Cd3 S3 Te1 Zn1 (Amm2, no. 38) by r²SCAN → volume of the conventional unit cell 345.1 Å³, number of formula units Z 2, volume per atom 21.57 Å³
C16H11BrO (P1) by r²SCAN+rVV10+SOC → cell volume 293.4 Å³, number of formula units Z 1
Ca1 Ge1 Pd1 Si2 (I4mm, no. 107) by mBEEF → unit cell volume (10 atoms) 182.1 Å³
Cu4 Ni2 Sb3 Sn3 (R32, no. 155) by TM (remark: doubtful: the cell isn't fully relaxed) → cell volume (hexagonal axes, 36 atoms) 636.0 Å³, volume per atom 17.67 Å³
Al1 Sn1 Ti6 (P-6m2, no. 187) by r²SCAN → unit cell volume 138.0 Å³, number of atoms in the cell 8
Sr3Zr2PbO9 (P-3m1) by GGA-PBEsol → cell volume 216.2 Å³, number of atoms in the cell 15, volume per atom 14.41 Å³
H4 La2 Se1 (R-3m, no. 166) by GGA-PBEsol → cell volume V (hexagonal axes) 309.5 Å³, number of formula units Z 3
K3B6O10Cl (KBOC) (R3m, no. 160) by BEEF-vdW → unit cell volume (hexagonal axes) 815.4 Å³, number of atoms in the cell 60
C2 Hf4 N3 Zr1 (Imm2, no. 44) by PET-OMat-S (machine-learned potential) → unit cell volume 242.4 Å³, number of formula units Z 2
Ag2RhO2F (P-3m1) by optB88-vdW → conventional cell volume (6 atoms) 78.42 Å³, volume per atom 13.07 Å³
In6 S1 Se5 (P3m1, no. 156) by rev-vdW-DF2 → volume of the conventional unit cell 351.5 Å³, number of formula units Z 1
Ag3 O12 V4 (P1, no. 1) by r²SCAN+U+rVV10 → unit cell volume (38 atoms) 474.2 Å³
GaN (gallium nitride) (P-6m2, no. 187) by PET-OMAD-S (machine-learned potential) → cell volume (Z = 1) 19.88 Å³, volume per atom 9.940 Å³
Mg4 Rh1 Zn3 (P4/mmm, no. 123) by r²SCAN → cell volume V 131.0 Å³, number of formula units Z 1, volume per atom 16.37 Å³
L12 Pd3Sn (Pm-3m) by PET-MAD-S 1.6 (machine-learned potential) → unit cell volume (Z = 1) 64.22 Å³, volume per atom 16.05 Å³
ZrTaPd8 (Cmmm) by GGA-PBEsol → cell volume V 308.0 Å³, number of formula units Z 2
Be1 Te5 Zn4 (Cm, no. 8) by GGA-PBEsol → cell volume V 535.8 Å³, number of formula units Z 2
Cs1 K1 Mg2 Sb2 (P4mm, no. 99) by r²SCAN → volume of the conventional unit cell 210.7 Å³, number of formula units Z 1
ordered W0.5Mo0.5N (Imm2, no. 44) by PET-OMAD-S (machine-learned potential) → unit cell volume (16 atoms) 158.2 Å³, volume per atom 9.888 Å³
O5 Ti1 Zn3 (Pca21, no. 29) by r²SCAN → unit-cell volume (Z = 4) 383.0 Å³
Al2 B4 Cr3 Mn1 (Cm, no. 8) by GGA-PBEsol → unit cell volume (20 atoms) 182.5 Å³, volume per atom 9.124 Å³
Be4 Hg1 Te5 (I-4, no. 82) by r²SCAN → unit cell volume 495.7 Å³, number of atoms in the cell 20, volume per atom 24.79 Å³
Pd1 Si4 (Ccce, no. 68) by r²SCAN → unit cell volume (20 atoms) 305.2 Å³
ordered Ge2.5Si1.5C3 (Cm, no. 8) by GGA-PBEsol → cell volume V (28 atoms) 355.8 Å³